| compound | space group | method | remark | result |
|---|---|---|---|---|
| monoclinic CrMnRu2 | C2/m | DFT-LDA | another spin order may be lower | magnetic moment 4.52 μB per formula unit |
| cubic Fe3GaN | Pm-3m | r²SCAN | - | magnetic moment 5.98 μB per formula unit |
| Tl2TiTeO6 | R3 | rev-vdW-DF2 | - | magnetic moment 0.00 μB/formula unit |
| CsBePO4 | P-3m1 | r²SCAN | - | total spin moment 0.00 μB per formula unit |
| orthorhombic Ba3Gd2P4S16 | Pbcn | optB88-vdW | in its own antiferromagnetic order | net magnetic moment per formula unit 0.00 μB |
| Cs2V5O13 | I4mm | r²SCAN | other calculations of this phase find no net moment | net magnetic moment 0.98 μB per formula unit |
| trigonal V6GeSn5 | P3m1 | r²SCAN | doubtful; another spin order may be lower | net moment per formula unit 0.81 μB |
| Ba3Be4Si4B4O21 | Pmn21 | r²SCAN | - | total spin moment per formula unit 0.00 μB |
| monoclinic Sr4Ir3O10 | P21/c | r²SCAN | the magnetic order is undecided | net magnetic moment per formula unit 1.00 μB |
| orthorhombic IrAg3 | Pmm2 | r²SCAN | another spin order may be lower | total spin moment 0.75 μB per formula unit |
| tetragonal GaAlSb2 | P-4m2 | HSEsol | - | magnetic moment 0.00 μB/formula unit |
| tetragonal Pr2Fe3Co6Si9 | I4/mmm | r²SCAN | 4f moments left out; the magnetic order is undecided | net moment 2.53 μB per formula unit |
| orthorhombic Hf44TiB90 | Cmmm | r²SCAN | - | net moment 0.00 μB per formula unit |
| rhombohedral ZnCo4Fe3O8 | R-3m | r²SCAN | - | net moment per formula unit 3.95 μB |
| tetragonal WRuCo2 | I-4m2 | PBEsol+SOC | another spin order may be lower | net moment 1.67 μB per formula unit |
| monoclinic La4AgTe2Se | P2/m | r2SCAN+rVV10 | - | magnetic moment per formula unit 0.51 μB |
| trigonal Ba3NiTa2O9 | P-3m1 | r2SCAN+U | - | magnetic moment 0.00 μB per formula unit |
| hexagonal Ni12Zn2P7 | P-6 | r²SCAN | - | magnetic moment 0.00 μB/formula unit |
| triclinic Cu4AuPO4 | P-1 | r2SCAN+rVV10 | the magnetic order is undecided | total magnetic moment 0.00 μB per formula unit |
| PbBr2 | Fm-3m | HSEsol | - | magnetic moment 0.00 μB/formula unit |
| orthorhombic ThNi5Si3 | Pnma | r²SCAN | - | magnetic moment 0.00 μB/formula unit |
| orthorhombic Ti2WB2 | Cmmm | r²SCAN | - | magnetic moment 0.00 μB per formula unit |
| rhombohedral Y3Mg | R-3m | r²SCAN | the magnetic order is undecided | total spin moment per formula unit 1.95 μB |
| rhombohedral Cs4SrCl6 | R-3c | r2SCAN+rVV10 | - | magnetic moment 0.00 μB/formula unit |
| rhombohedral NaMn2Te4 | R-3m | r2SCAN+rVV10 | - | net magnetic moment per formula unit 7.09 μB |
| delafossite YCuO2 | R-3m | r²SCAN | - | magnetic moment 0.00 μB per formula unit |
| monoclinic La2GaGe2 | C2/m | r2SCAN+rVV10 | - | net magnetic moment per formula unit 0.00 μB |
| tetragonal SrCoAsO2 | P4/mmm | revPBE | another spin order may be lower | total magnetic moment per formula unit 1.83 μB |
| trigonal AlSb3 | P3m1 | r2SCAN+rVV10 | - | net moment 0.00 μB per formula unit |
| monoclinic MgOs2O6 | C2/m | r²SCAN | - | net moment 0.00 μB/formula unit |
| rhombohedral GaSiS | R-3m | optB86b-vdW | - | magnetic moment 0.00 μB/formula unit |
| orthorhombic Mo3Cr23Fe2Zn2 | Amm2 | GGA-PBEsol | the magnetic order is undecided | net magnetic moment 3.52 μB per formula unit |